Calculated properties

r²SCAN predicts that monoclinic Cd3O2Cl2 (P2_1/c) has an electric field gradient (EFG) V_zz at oxygen nuclei of -2.42 ×10²¹ V/m², a η of the EFG at O of 0.16, a magnitude of the O quadrupole coupling constant of 1.50 MHz, a highest O NQR frequency of 0.446 MHz, an electric field gradient (EFG) V_zz at chlorine nuclei of -5.10 ×10²¹ V/m² and a η of the EFG at Cl of 0.46.

r²SCAN gives tetragonal Ba2Ag3InGe4 (P-4m2) an electric field gradient (EFG) V_zz at barium nuclei of 3.92 ×10²¹ V/m², a η of the EFG at Ba of 0.80, a magnitude of the Ba quadrupole coupling constant of 22.4 MHz, a highest Ba NQR frequency of 12.3 MHz, an electric field gradient (EFG) V_zz at indium nuclei of -4.83 ×10²¹ V/m² and a η of the EFG at In of 0.00.